DFT results

Q: What does r2SCAN+rVV10 give for AlSb2Se2Cl4 [P-1]?
A: The electrons per atom (filled shells, Cl 3p) is 5.5 and the band centre from the valence band top (filled shells, Cl 3p) is -3.35 eV.